Computed values

| Compound | Space group | Functional | Remark | Result |
|---|---|---|---|---|
| tetragonal Ag2Sb2Te3Se | I4/mmm | r2SCAN | - | cell volume 431.6 Å³; number of atoms in the cell 16 |
| tetragonal ScHfV2Si2 | P4mm | r2SCAN | - | unit cell volume 96.78 Å³; number of formula units Z 1 |
| hexagonal GeSiO4 | P63 | PBE | - | unit cell volume 202.8 Å³; number of atoms in the cell 12; volume per atom 16.90 Å³ |
| tetragonal FeIr2Rh | I-4m2 | r2SCAN | doubtful | volume of the conventional unit cell 109.3 Å³; number of atoms in the cell 8; volume per atom 13.66 Å³ |
| Ba2SbH | R-3m | r²SCAN+rVV10 | - | unit cell volume (hexagonal axes, 12 atoms) 391.7 Å³; volume per atom 32.64 Å³ |
| tetragonal DyCr2Si2C | P4/mmm | PBEsol | - | volume of the unit cell (6 atoms) 79.38 Å³ |
| trigonal Bi3Te2Se | P3m1 | PET-MAD-S 1.6+D3(BJ) (machine-learned potential) | - | unit cell volume 398.0 Å³; number of formula units Z 2; volume per atom 33.16 Å³ |
| MgAs2 | I4122 | r²SCAN+rVV10 | - | cell volume V (Z = 4) 286.3 Å³; volume per atom 23.86 Å³ |
| t-HfO2 | - | PBEsol | - | conventional cell volume (6 atoms) 64.93 Å³; volume per atom 10.82 Å³ |
| trigonal LaZrPd2Ge2 | P-3m1 | PBEsol | - | unit cell volume 117.3 Å³; number of atoms in the cell 6 |
| tetragonal MgNi2Ga | P4/mmm | SevenNet-l3i5 (machine-learned potential) | - | unit cell volume (Z = 1) 52.43 Å³ |
| monoclinic BaB4O7 | C2 | r2SCAN | - | volume of the unit cell 213.8 Å³; number of formula units Z 2; volume per atom 8.910 Å³ |
| monoclinic PbCd5Se6 | C2/m | LDA | - | unit-cell volume 542.8 Å³; number of atoms in the cell 24; volume per atom 22.62 Å³ |
| hexagonal AuCu6Ge | P-6m2 | PBEsol | - | unit cell volume (Z = 1) 100.3 Å³ |
| orthorhombic RuCuAl2 | Cmme | PBEsol | - | volume of the unit cell 210.1 Å³; number of formula units Z 4; volume per atom 13.13 Å³ |
| rhombohedral In3Al2P5 | R3m | PET-OMat-S (machine-learned potential) | - | cell volume V (hexagonal axes, 30 atoms) 722.6 Å³ |
| tetragonal MgGeN2 | I-42d | PET-OMAD-S (machine-learned potential) | - | unit cell volume (Z = 4) 188.5 Å³ |
| rhombohedral Mg2Zn3S2Te3 | R3m | PBEsol | - | unit-cell volume (hexagonal axes) 780.4 Å³; number of formula units Z 3 |
| L12 Pt3Sn | - | r2SCAN | - | cell volume (4 atoms) 65.22 Å³; volume per atom 16.30 Å³ |
| tetragonal Au2Cu2InBi | I4mm | r2SCAN | - | unit cell volume 227.9 Å³; number of formula units Z 2; volume per atom 18.99 Å³ |
| K11La9H2O18 | C2/m | r2SCAN | - | volume of the conventional unit cell (160 atoms) 3008 Å³ |
| Ba2HfZrTe6 | P-3m1 | PET-MAD-S 1.6 (machine-learned potential) | - | conventional cell volume 346.7 Å³; number of atoms in the cell 10 |
| rhombohedral In6NP4As | R3 | r2SCAN | - | unit cell volume (hexagonal axes, Z = 3) 866.8 Å³; volume per atom 24.08 Å³ |
| rhombohedral CoAlO3 | R-3 | r²SCAN+U | - | cell volume V (hexagonal axes, 30 atoms) 256.2 Å³; volume per atom 8.540 Å³ |
| monoclinic SbGa2AlN4 | Pm | PET-MAD-S 1.6 (machine-learned potential) | - | cell volume 99.90 Å³; number of formula units Z 1; volume per atom 12.49 Å³ |
| monoclinic Fe10SnPb | C2/m | r2SCAN | - | unit cell volume (24 atoms) 323.3 Å³; volume per atom 13.47 Å³ |
| rhombohedral Sb2Te2S | R-3m | r²SCAN+D4 | - | unit cell volume (hexagonal axes) 453.0 Å³; number of formula units Z 3 |
| orthorhombic VBC | Cmcm | r2SCAN | - | cell volume V 97.20 Å³; number of atoms in the cell 12 |
| trigonal ScTlGeI6 | P312 | LDA | - | unit cell volume (Z = 1) 335.1 Å³ |
| orthorhombic CoSi | Pnma | PET-OMat-S (machine-learned potential) | - | unit-cell volume 93.59 Å³; number of atoms in the cell 8 |
| tetragonal Al4SbAs2P | P-42m | PBEsol | - | cell volume V 189.3 Å³; number of atoms in the cell 8 |
| BaSr2MgAg2 | I4mm | SG4 | - | volume of the unit cell 770.6 Å³; number of atoms in the cell 24 |